When Sc2VCo3 (R-3m) is calculated with DFT-r2SCAN, the temperature coefficient of resistivity at 300 K is 0.39 % per K, the 77 K resistivity is 1.8 μΩ cm, the resistivity of a 8 nm nanowire along the most favorable of the three axes at 300 K is 25 μΩ cm, the electronic mean free path λ at T = 300 K weighted by contribution to the current is 6.3 nm, the Drude momentum relaxation time at 300 K is 15 fs and the carrier thermal conductivity at 300 K according to the Wiedemann–Franz law is 42 W/m·K.
We ran PBEsol with spin–orbit coupling on TaW₃ (No. 71) and found that its temperature coefficient of resistivity at 300 K is 0.37 % per K, its 77 K resistivity is 0.61 μΩ cm, its resistivity of a 8 nm nanowire along the most favorable of the three axes at 300 K is 18 μΩ cm, its electronic mean free path λ at T = 300 K weighted by contribution to the current is 26 nm, its Drude momentum relaxation time at 300 K is 26 fs and its carrier thermal conductivity at 300 K according to the Wiedemann–Franz law is 160 W/m·K.
We ran PBEsol with spin–orbit coupling on Sc₂Ir₅P₂ (No. 123) and found that its temperature coefficient of resistivity at 300 K is 0.38 % per K, its 77 K resistivity is 4.3 μΩ cm, its resistivity of a 8 nm nanowire along the most favorable of the three axes at 300 K is 47 μΩ cm, its electronic mean free path λ at T = 300 K weighted by contribution to the current is 7.2 nm, its Drude momentum relaxation time at 300 K is 17 fs and its carrier thermal conductivity at 300 K according to the Wiedemann–Franz law is 25 W/m·K.
We ran PBEsol with spin–orbit coupling on LuZnSn₂ (No. 129) and found that its temperature coefficient of resistivity at 300 K is 0.34 % per K, its 77 K resistivity is 5.2 μΩ cm, its resistivity of a 8 nm nanowire along the most favorable of the three axes at 300 K is 39 μΩ cm, its electronic mean free path λ at T = 300 K weighted by contribution to the current is 6.4 nm, its Drude momentum relaxation time at 300 K is 7.3 fs and its carrier thermal conductivity at 300 K according to the Wiedemann–Franz law is 30 W/m·K.